Calculated properties

compound & space group & functional & result \\
\hline
Nb3O5 & Cc & DFT-r2SCAN & energy above hull 116 meV/atom; cohesive energy 6.74 eV/atom; density 6.28 g/cm³ \\
C8H9ClO2 & Pnma & r2SCAN+rVV10 & energy above hull 241 meV/atom; cohesive energy 4.71 eV/atom; density 1.53 g/cm³ \\
AcBi3S6 & P21/m & r2SCAN+rVV10 & energy above hull 0.0 meV/atom; cohesive energy 3.98 eV/atom; density 6.53 g/cm³; formation energy with spin-orbit coupling -0.886 eV/atom \\
KFrTe & Pnma & r2SCAN+rVV10 & energy above hull 0.0 meV/atom; density 4.70 g/cm³; formation energy with spin-orbit coupling -1.231 eV/atom \\